First-principles data

r2SCAN gives Ir$_{2}$Nb [I4/mmm, tetragonal] a volume of the conventional unit cell of 94.50 Å³, a number of formula units Z of 2 and a volume per atom of 15.75 Å³.